Crystal	Symmetry	Method	Formation energy [eV/atom]
Cu3Ag2	I4/mmm	DFT (r2SCAN)	0.1